{"compound": "LaHfTaO6", "space_group": "P-31c", "method": "r²SCAN", "mean phonon frequency ⟨ω⟩ for La atoms [cm⁻¹]": 114, "mean phonon frequency ⟨ω⟩ for Hf atoms [cm⁻¹]": 158, "mean phonon frequency ⟨ω⟩ for Ta atoms [cm⁻¹]": 175, "mean phonon frequency ⟨ω⟩ for O atoms [cm⁻¹]": 434}
{"compound": "Fe₂Pt₃Ti", "space_group": "Pmmm, orthorhombic", "method": "r²SCAN", "Ti magnetic moment [μB]": -0.59, "Fe magnetic moment [μB]": 3.20}
{"compound": "CaGe₂Rh₂", "space_group": "I4/mmm, tetragonal", "method": "r2SCAN+SOC", "remark": "The undoped crystal's own electrons and holes change the coefficient by 10 μV/K or more up to 10²¹ per cm³ at 300 K, up to 10²¹ at 600 K and up to 10²¹ at 900 K, and the second set's often at heavier doping and lower temperature too. Those values hang on the overlap, and on giving electrons and holes the same relaxation time. HSE06 gives these bands no gap", "intrinsic S at 300 K [μV/K]": 0, "intrinsic S at 600 K [μV/K]": 1, "intrinsic S at 900 K [μV/K]": 1}
{"compound": "Au₃MnZn₅", "space_group": "P6₃/mcm, hexagonal", "method": "r²SCAN", "Mn 3d partial density of states at the Fermi level per eV per Mn atom": 0.39, "Au 5d partial density of states at the Fermi level per eV per Au atom": 0.039, "Zn 3d partial density of states at the Fermi level per eV per Zn atom": 0.004}
{"compound": "PtSiTi", "space_group": "Pnma, orthorhombic", "system": "(100) slab", "method": "r2SCAN+rVV10", "work function Φ [eV]": 3.20}
{"compound": "O₄ScY", "space_group": "Cm, monoclinic", "system": "ε_biax = -1% in the (001) plane", "method": "r²SCAN", "remark": "doubtful", "electron effective mass m* [m₀]": 1.85}
{"compound": "Cu₃Si", "space_group": "Pmmm, orthorhombic", "method": "r²SCAN", "g(E_F) [per eV per atom]": 0.31}
{"compound": "Mn₃Ru₄V", "space_group": "Pmmm, orthorhombic", "method": "r²SCAN", "G [GPa]": 113, "Young's modulus (Y) [GPa]": 289, "Poisson ratio": 0.28, "ρ_calc [g/cm3]": 9.57, "inverse volume compressibility [GPa]": 216, "universal anisotropy": 0.40}
{"compound": "B₂CoFeNi₂", "space_group": "Fmm2, orthorhombic", "method": "r²SCAN", "ρ_calc [g/cm3]": 8.02, "atomisation energy per atom [eV atom⁻¹]": 5.40, "density of states at the Fermi level [per eV per atom]": 0.576}
{"compound": "InN₃Sc₄", "space_group": "P6₃/mmc, hexagonal", "method": "r²SCAN", "ε_1 at 633 nm": -0.03, "imaginary part of the relative permittivity at 633 nm": 7.7}
{"compound": "Pt₅Sc", "space_group": "P-62m, hexagonal", "method": "r²SCAN", "L*": 81, "CIELAB a*": 3, "b*": 5, "chroma (C*_ab)": 6}
{"compound": "La2ScSn2", "space_group": "P4/mbm", "method": "r²SCAN", "Sc NQCC (absolute value) [MHz]": 17.0, "highest pure quadrupole resonance frequency of scandium [MHz]": 3.64, "EFG V_zz (Sn) [×10²¹ V/m²]": 15.4, "Sn-site field-gradient asymmetry parameter": 0.28}
{"compound": "Mn₂O₁₄P₄Si", "space_group": "C2/c, monoclinic", "method": "r2SCAN+U", "G [GPa]": 41.5, "Young's modulus (Y) [GPa]": 101, "Poisson ratio": 0.22, "ρ_calc [g/cm3]": 3.07, "inverse volume compressibility [GPa]": 57.7, "universal anisotropy": 0.42}
{"compound": "Cs₂I₆MnNa", "space_group": "P-3m1, trigonal", "method": "r2SCAN+U+rVV10", "calculated band gap including spin-orbit coupling [eV]": 0.00}
{"compound": "CsHO", "space_group": "Pnma, orthorhombic", "system": "holes", "method": "HSE06+SOC", "maximum power factor divided by relaxation time at 300 K [×10¹⁰ W/(m K² s)]": 34, "maximum power factor divided by relaxation time at 600 K [×10¹⁰ W/(m K² s)]": 44, "maximum power factor divided by relaxation time at 900 K [×10¹⁰ W/(m K² s)]": 44}
{"compound": "Cd3MgS2Se2", "space_group": "Cmmm", "system": "-0.5% uniaxial strain along [010]", "method": "MACE-MPA-0 (machine-learned potential)", "strain energy E_s [meV atom⁻¹]": 0.140, "uniaxial stress (tension positive) [GPa]": -0.422}
{"compound": "CrO₆Y₂", "space_group": "C2/c, monoclinic", "method": "r²SCAN", "elastic modulus c46 [GPa]": 11.2}
{"compound": "ScTe", "space_group": "P6₃/mmc, hexagonal", "method": "GGA-PBEsol", "electronic density of states near the Fermi level (within about 0.2 eV) [states/eV per atom]": 0.549}
{"compound": "Ba(BF4)F", "space_group": "Pmn21", "method": "r²SCAN", "remark": "has imaginary modes", "high-frequency dielectric constant": 2.14, "ionic permittivity": 4.78, "index of refraction (n)": 1.46, "refractive index anisotropy (Δn)": 0.016, "sub-bandgap reflectance": 0.035, "electronic polarizability [Å³ per formula unit]": 6.26}
{"compound": "Cs6US6", "space_group": "R-3", "method": "r2SCAN+rVV10", "distance to the convex hull [meV atom⁻¹]": 0.0, "atomisation energy per atom [eV atom⁻¹]": 3.73, "ρ_calc [g/cm3]": 4.60, "heat of formation with spin-orbit effects included [eV atom⁻¹]": -1.499}
{"compound": "CrF₈H₂Na₂", "space_group": "C2/m, monoclinic", "method": "r2SCAN+U", "elastic modulus c46 [GPa]": -5.9}
{"compound": "AlGa₃Sb₄", "space_group": "P-43m, cubic", "system": "temperature: 600 K", "method": "r2SCAN+rVV10", "phonon frequency below which 50% of the heat is carried [cm⁻¹]": 37, "phonon frequency below which 90% of the heat is carried [cm⁻¹]": 72}
{"compound": "As₂CrNi", "space_group": "P-3m1, trigonal", "method": "r²SCAN", "ρ_calc [g/cm3]": 7.04, "energy relative to competing phases [meV atom⁻¹]": 57, "atomisation energy per atom [eV atom⁻¹]": 3.76, "density of states at the Fermi level [per eV per atom]": 0.68}
{"compound": "GeMnSc", "space_group": "P-62m, hexagonal", "system": "(0001) slab, Sc₃Ge termination above Mn₃Ge₂", "method": "r²SCAN", "work function Φ [eV]": 3.69}